Simulation summary

MoNaRb2F6 [Fm-3m] by r2SCAN+U -> effective density of valence states at 300 K 2.1e+21 per cm³, distance to the next valence band of its spin 0.00 eV
Ni2CoLa4 [C2/m] by r2SCAN -> formation energy -0.10 eV/atom